When Al6Ni3Si (Fmm2) is calculated with r2SCAN meta-GGA, the volume of the conventional unit cell is 1124 Å³ and the number of atoms in the cell is 80. When AuAgCs2S2 (P-6m2) is calculated with PET-MAD-S 1.6 (machine-learned potential), the volume of the conventional unit cell is 175.3 Å³ and the number of atoms in the cell is 6. We ran r2SCAN meta-GGA on Zn4La2Ca3Te3 (P-3m1) and found that its volume of the conventional unit cell (12 atoms) is 334.0 Å³ and its volume per atom is 27.83 Å³. When MnHfAs (Pnma) is calculated with r2SCAN meta-GGA, the volume of the conventional unit cell (12 atoms) is 191.2 Å³. When SnGa2CdO6 (P-6m2) is calculated with MACE-MPA-0 (machine-learned potential), the volume of the conventional unit cell (10 atoms) is 133.1 Å³. We ran r²SCAN+U on KMn2P3O12 (P213) and found that its volume of the conventional unit cell (72 atoms) is 876.2 Å³ and its volume per atom is 12.17 Å³. We ran DFT (PBE) on Rh11Nb (P-62m) and found that its volume of the conventional unit cell is 172.1 Å³, its number of atoms in the cell is 12 and its volume per atom is 14.34 Å³. When Ga4Na4As3P (P1) is calculated with PET-OMAD-S (machine-learned potential), the volume of the conventional unit cell (12 atoms) is 270.2 Å³. When Ge3SSe5 (P31m) is calculated with rev-vdW-DF2, the volume of the conventional unit cell (9 atoms) is 201.3 Å³. We ran r²SCAN+rVV10 on La3AsS5Br2 (Cc) and found that its volume of the conventional unit cell (Z = 4) is 1129 Å³ and its volume per atom is 25.66 Å³. When Ti4MoIr3 (I4/mmm) is calculated with DFT (PBEsol), the volume of the conventional unit cell (16 atoms) is 234.3 Å³. We ran r2SCAN meta-GGA on Os4TaZrSc2 (P4/mmm) and found that its volume of the conventional unit cell (8 atoms) is 132.1 Å³ and its volume per atom is 16.51 Å³. When AlInMgO4 (R3m) is calculated with r2SCAN meta-GGA, the volume of the conventional unit cell (hexagonal axes) is 233.9 Å³ and the number of formula units Z is 3. We ran HSE06+D3 on BeAl3As3I2 (C2221) and found that its volume of the conventional unit cell (Z = 4) is 893.2 Å³. We ran r²SCAN+U on MnCoYF7 (P21/c) and found that its volume of the conventional unit cell is 995.2 Å³ and its number of formula units Z is 8. When Li3CrI6 (C2/m) is calculated with r²SCAN+rVV10, the volume of the conventional unit cell is 597.4 Å³ and the number of formula units Z is 2. We ran r2SCAN meta-GGA on AlCoLa (Pnma) and found that its volume of the conventional unit cell is 232.0 Å³, its number of formula units Z is 4 and its volume per atom is 19.33 Å³. When Al4In2AsSb5 (P3m1) is calculated with Hartree-Fock, the volume of the conventional unit cell is 374.2 Å³ and the number of formula units Z is 1. When Cu2GaO2(BO3) (P21/c) is calculated with r²SCANh, the volume of the conventional unit cell is 342.0 Å³ and the number of atoms in the cell is 36. When Al2AsBi (I-42d) is calculated with DFT (PBEsol), the volume of the conventional unit cell (16 atoms) is 431.4 Å³. When ordered HgSe0.5Te0.5 (Pmn21) is calculated with DFT (PBEsol), the volume of the conventional unit cell (8 atoms) is 252.5 Å³. When LaAu4In3 (P4/mmm) is calculated with TM, the volume of the conventional unit cell is 184.2 Å³ and the number of formula units Z is 1. When Mg6SbAsN2 (P4/mmm) is calculated with HSE06 hybrid DFT, the volume of the conventional unit cell (Z = 2) is 312.0 Å³. We ran SevenNet-l3i5 (machine-learned potential) on full-Heusler Co2FeGe and found that its volume of the conventional unit cell is 188.6 Å³, its number of atoms in the cell is 16 and its volume per atom is 11.79 Å³.